When orthorhombic F2IKO2 [#29] is calculated with r2SCAN+D4, the conventional cell volume is 410.9 Å³ and the number of formula units Z is 4.

We ran HSE on triclinic AlGa5N5P [#1] and found that its unit cell volume is 149.7 Å³, its number of formula units Z is 1 and its volume per atom is 12.47 Å³.

When tetragonal Ag8Al [#139] is calculated with r2SCAN+SOC, the cell volume V is 305.9 Å³ and the number of formula units Z is 2.

When orthorhombic MoO4Sc [#60] is calculated with r2SCAN+U, the volume of the unit cell is 277.0 Å³ and the number of atoms in the cell is 24.

When trigonal AgCu2Ni [#164] is calculated with EAM (force field), the volume of the unit cell (Z = 1) is 53.44 Å³.

We ran r²SCAN on orthorhombic CO3Sr [#63] and found that its cell volume V is 343.0 Å³ and its number of formula units Z is 4.

We ran SOGGA on orthorhombic HfN3Zr2 [#71] and found that its unit-cell volume (12 atoms) is 138.8 Å³.

We ran HSE on tetragonal Pd5Sn7 [#107] and found that its conventional cell volume is 502.3 Å³, its number of atoms in the cell is 24 and its volume per atom is 20.93 Å³.